{"formula": "β-Hg₃K₂Ge₂S₈", "xc": "r2SCAN and r2SCAN+rVV10", "remark": "signs depend on the cell's orientation", "r32 Pockels coefficient [pm/V]": -0.83, "r22 Pockels coefficient [pm/V]": 0.62}
{"formula": "calcium tantalum oxynitride", "sg": "No. 26", "xc": "r²SCAN", "remark": "signs depend on the cell's orientation", "r33 Pockels coefficient [pm/V]": 54.3, "r23 Pockels coefficient [pm/V]": 13.8, "r13 Pockels coefficient [pm/V]": 12.4, "r42 Pockels coefficient [pm/V]": 8.58, "r51 Pockels coefficient [pm/V]": 4.99}
{"formula": "FeSi4As4", "sg": "P1", "xc": "r²SCAN", "remark": "signs depend on the cell's orientation", "r53 Pockels coefficient [pm/V]": -0.43, "r12 Pockels coefficient [pm/V]": 0.33, "r32 Pockels coefficient [pm/V]": 0.27, "r62 Pockels coefficient [pm/V]": -0.24, "r11 Pockels coefficient [pm/V]": 0.21, "r31 Pockels coefficient [pm/V]": -0.20}
{"formula": "SrMg₃C₄O₁₂", "sg": "No. 155", "xc": "r²SCAN", "remark": "signs depend on the cell's orientation", "r11 Pockels coefficient [pm/V]": -1.19, "r41 Pockels coefficient [pm/V]": 1.03}
{"formula": "orthorhombic copper cadmium germanium sulfide", "xc": "r²SCAN", "remark": "signs depend on the cell's orientation", "r33 Pockels coefficient [pm/V]": -2.95, "r23 Pockels coefficient [pm/V]": 2.16, "r42 Pockels coefficient [pm/V]": 1.55, "r51 Pockels coefficient [pm/V]": 0.86, "r13 Pockels coefficient [pm/V]": 0.62}
{"formula": "Sr2Al2O5", "sg": "Ima2", "xc": "r²SCAN", "remark": "signs depend on the cell's orientation", "r33 Pockels coefficient [pm/V]": -1.03, "r51 Pockels coefficient [pm/V]": -0.66, "r13 Pockels coefficient [pm/V]": 0.32, "r42 Pockels coefficient [pm/V]": 0.21, "r23 Pockels coefficient [pm/V]": -0.11}
{"formula": "In₂ZnTe₃Se", "sg": "No. 1", "xc": "r2SCAN and r2SCAN+rVV10", "remark": "signs depend on the cell's orientation", "r21 Pockels coefficient [pm/V]": 0.30, "r62 Pockels coefficient [pm/V]": 0.26, "r42 Pockels coefficient [pm/V]": 0.24, "r43 Pockels coefficient [pm/V]": 0.22, "r12 Pockels coefficient [pm/V]": 0.05, "r61 Pockels coefficient [pm/V]": 0.04}
{"formula": "SiSeS", "sg": "Ima2", "xc": "r2SCAN and r2SCAN+rVV10", "remark": "signs depend on the cell's orientation", "r42 Pockels coefficient [pm/V]": -0.45, "r23 Pockels coefficient [pm/V]": -0.25, "r33 Pockels coefficient [pm/V]": 0.16, "r13 Pockels coefficient [pm/V]": 0.04, "r51 Pockels coefficient [pm/V]": -0.02}
{"formula": "HfNiGe", "sg": "F-43m", "xc": "r²SCAN", "remark": "signs depend on the cell's orientation", "r41 Pockels coefficient [pm/V]": 1.33}
{"formula": "tolovkite (IrSbS)", "sg": "P213", "xc": "r²SCAN", "remark": "signs depend on the cell's orientation", "r41 Pockels coefficient [pm/V]": 0.40}
{"formula": "4H-silicon carbide", "xc": "r²SCAN", "remark": "signs depend on the cell's orientation", "r51 Pockels coefficient [pm/V]": 0.27, "r13 Pockels coefficient [pm/V]": 0.25, "r33 Pockels coefficient [pm/V]": -0.05}
{"formula": "TlNbOBr4", "sg": "C2", "xc": "r2SCAN and r2SCAN+rVV10", "remark": "signs depend on the cell's orientation", "r41 Pockels coefficient [pm/V]": -1.78, "r52 Pockels coefficient [pm/V]": -0.05}
{"formula": "Cd₃MgO₄", "sg": "No. 215", "xc": "r²SCAN", "remark": "signs depend on the cell's orientation", "r41 Pockels coefficient [pm/V]": 4.64}
{"formula": "hexagonal potassium hexafluorogermanate", "sg": "No. 186", "xc": "r²SCAN", "remark": "signs depend on the cell's orientation", "r13 Pockels coefficient [pm/V]": -0.26, "r51 Pockels coefficient [pm/V]": -0.14, "r33 Pockels coefficient [pm/V]": -0.11}
{"formula": "Al₂ZnSeS₃", "sg": "No. 1", "xc": "r²SCAN", "remark": "signs depend on the cell's orientation", "r32 Pockels coefficient [pm/V]": 0.08, "r22 Pockels coefficient [pm/V]": 0.08, "r62 Pockels coefficient [pm/V]": 0.06, "r61 Pockels coefficient [pm/V]": 0.02, "r12 Pockels coefficient [pm/V]": -0.01, "r21 Pockels coefficient [pm/V]": -0.01}
{"formula": "barium indate", "sg": "No. 121", "xc": "r²SCAN", "remark": "signs depend on the cell's orientation", "r63 Pockels coefficient [pm/V]": -7.49, "r41 Pockels coefficient [pm/V]": -5.69}
{"formula": "GaInZnSe₂S₂", "sg": "No. 5", "xc": "r²SCAN", "remark": "signs depend on the cell's orientation", "r43 Pockels coefficient [pm/V]": -3.60, "r61 Pockels coefficient [pm/V]": 3.30, "r32 Pockels coefficient [pm/V]": -3.18, "r12 Pockels coefficient [pm/V]": 3.08, "r63 Pockels coefficient [pm/V]": 0.28, "r52 Pockels coefficient [pm/V]": 0.27}
{"formula": "Ag₂BaGeSeS₃", "sg": "No. 1", "xc": "r2SCAN and r2SCAN+rVV10", "remark": "signs depend on the cell's orientation", "r32 Pockels coefficient [pm/V]": -1.70, "r31 Pockels coefficient [pm/V]": -1.35, "r13 Pockels coefficient [pm/V]": 1.10, "r51 Pockels coefficient [pm/V]": 0.94, "r23 Pockels coefficient [pm/V]": -0.85, "r52 Pockels coefficient [pm/V]": -0.57}
{"formula": "Ag₃PSe₄", "sg": "No. 31", "xc": "r²SCAN", "remark": "signs depend on the cell's orientation", "r33 Pockels coefficient [pm/V]": 3.49, "r23 Pockels coefficient [pm/V]": -2.97, "r13 Pockels coefficient [pm/V]": -1.91, "r51 Pockels coefficient [pm/V]": -1.55, "r42 Pockels coefficient [pm/V]": -1.48}
{"formula": "Ta₃Bi₇O₁₈", "sg": "No. 1", "xc": "r²SCAN", "remark": "signs depend on the cell's orientation", "r13 Pockels coefficient [pm/V]": -0.51, "r53 Pockels coefficient [pm/V]": -0.51, "r52 Pockels coefficient [pm/V]": 0.45, "r21 Pockels coefficient [pm/V]": -0.20, "r51 Pockels coefficient [pm/V]": 0.12, "r32 Pockels coefficient [pm/V]": -0.08}
{"formula": "Al₁₀ZnO₁₆", "sg": "No. 160", "xc": "r²SCAN", "remark": "signs depend on the cell's orientation", "r33 Pockels coefficient [pm/V]": 0.24, "r22 Pockels coefficient [pm/V]": -0.07, "r13 Pockels coefficient [pm/V]": -0.04, "r51 Pockels coefficient [pm/V]": 0.00}
{"formula": "ZnSiAsP", "sg": "Cc", "xc": "r²SCAN", "remark": "signs depend on the cell's orientation", "r23 Pockels coefficient [pm/V]": -2.33, "r13 Pockels coefficient [pm/V]": 2.33, "r42 Pockels coefficient [pm/V]": -2.30, "r51 Pockels coefficient [pm/V]": 2.29, "r11 Pockels coefficient [pm/V]": -0.41, "r21 Pockels coefficient [pm/V]": 0.18}
{"formula": "BiAgY₄S₈", "sg": "No. 160", "xc": "r2SCAN and r2SCAN+rVV10", "remark": "signs depend on the cell's orientation", "r33 Pockels coefficient [pm/V]": 3.74, "r13 Pockels coefficient [pm/V]": 1.00, "r51 Pockels coefficient [pm/V]": 0.66, "r22 Pockels coefficient [pm/V]": 0.24}
{"formula": "Ag₂Y₂Se₃S", "sg": "No. 8", "xc": "r²SCAN", "remark": "signs depend on the cell's orientation", "r33 Pockels coefficient [pm/V]": -1.80, "r11 Pockels coefficient [pm/V]": 1.13, "r42 Pockels coefficient [pm/V]": -0.55, "r53 Pockels coefficient [pm/V]": -0.51, "r23 Pockels coefficient [pm/V]": -0.50, "r31 Pockels coefficient [pm/V]": -0.18}